formula & symmetry & method & unit cell volume (24 atoms) [Å³] \\
\hline
AgBr$_{3}$Li$_{2}$ & C2/m & BLYP & 574.5 \\